[PET-OMAD-S (machine-learned potential)] body-centered cubic rubidium: conventional cell volume = 168.9 Å³, number of atoms in the cell = 2, volume per atom = 84.44 Å³
[r2SCAN meta-GGA] tetragonal GaIr2TiLa (I-4m2, #119): volume of the conventional unit cell (Z = 2) = 193.1 Å³
[r2SCAN meta-GGA] Hf3NbN4 (Cmmm): volume of the unit cell (16 atoms) = 182.6 Å³, volume per atom = 11.41 Å³
[r2SCAN meta-GGA] triclinic CsCO2N4 (P-1, #2): cell volume = 245.0 Å³, number of atoms in the cell = 16
[DFT (PBEsol)] MnFe3P4 (Pmm2): unit-cell volume = 87.65 Å³, number of formula units Z = 1
[PET-OMAD-S (machine-learned potential)] hexagonal K3Bi (P63/mmc): conventional cell volume (8 atoms) = 352.4 Å³
[r2SCAN meta-GGA] PtTe2 (Pa-3): volume of the conventional unit cell = 294.3 Å³, number of formula units Z = 4
[SevenNet-l3i5+D3(BJ) (machine-learned potential)] triclinic C20H10I8O4 (P-1, #2): unit cell volume (Z = 1) = 676.4 Å³
[r2SCAN+rVV10] orthorhombic VTe3 (Cmcm, #63): cell volume = 403.5 Å³, number of formula units Z = 4
[PET-OMat-S (machine-learned potential)] cubic InPdRuAl (F-43m, #216): volume of the unit cell = 251.6 Å³, number of formula units Z = 4
[r2SCAN meta-GGA] triclinic Au4Se4IBr3 (P1, #1): volume of the conventional unit cell = 358.5 Å³, number of formula units Z = 1
[SevenNet-0 (machine-learned potential)] hexagonal InC (P6_3mc, #186): volume of the conventional unit cell (4 atoms) = 69.92 Å³
[DFT-LDA] wurtzite ZnS (P63mc): volume of the conventional unit cell = 75.86 Å³, number of atoms in the cell = 4
[r2SCAN meta-GGA] monoclinic NbCa3O5 (P2_1/c, #14): cell volume (72 atoms) = 942.5 Å³
[r2SCAN+rVV10] orthorhombic PtPd2Ac2Ra (Cmcm, #63): unit cell volume = 697.0 Å³, number of atoms in the cell = 24, volume per atom = 29.04 Å³
[PET-OMAD-S (machine-learned potential)] Mg5Zn2Se3Te4 (R3m): volume of the conventional unit cell (hexagonal axes) = 1204 Å³, number of formula units Z = 3